[LDA] Ga2NP in P3m1: unit cell volume = 61.05 Å³, number of formula units Z = 1
[PBEsol] MnTaNbO6 in P42nm: unit cell volume (Z = 2) = 207.9 Å³
[r2SCAN] A15 Nb3Ge in Pm-3n: unit cell volume = 136.2 Å³, number of atoms in the cell = 8
[r2SCAN] Ga2Mg3Ba4 in C2/m: unit cell volume = 655.4 Å³, number of formula units Z = 2
[HSE06] CeGeAsO6 in P312: unit cell volume = 108.4 Å³, number of formula units Z = 1, volume per atom = 12.04 Å³
[r2SCAN] AlRbSe2 in R-3m: unit cell volume (hexagonal axes, 12 atoms) = 301.9 Å³
[r2SCAN] K2Si4O9 in P-1: unit cell volume = 510.6 Å³, number of formula units Z = 2
[PBEsol] WMoLiCs3O8 in P3m1: unit cell volume = 282.7 Å³, number of atoms in the cell = 14